crystal & space group & case & theory & pair binding energy (Ga_Si⁻¹ + N_C⁺¹ → (Ga_Si–N_C)⁰, isolated defects minus complex) [eV] \\
\hline
4H-SiC & P63mc & nitrogen–gallium defect pair (N_C–Ga_Si) & HSE06 & 0.96 \\